Simulation summary

Task: estimate the r²SCAN result for Bi₆ZnO₄(AsO₄)₄ (P1, #1).
Answer: 11 component of the elastic stiffness tensor in Voigt notation 119 GPa, 12 component of the elastic stiffness tensor in Voigt notation 20.0 GPa, 13 component of the elastic stiffness tensor in Voigt notation 41.6 GPa, 22 component of the elastic stiffness tensor in Voigt notation 121 GPa, 23 component of the elastic stiffness tensor in Voigt notation 49.6 GPa and 33 component of the elastic stiffness tensor in Voigt notation 85.0 GPa

Q: What does PBE0 give for rock-salt SrTe (Fm-3m)?
A: The V/N is 37.5 Å^3/atom.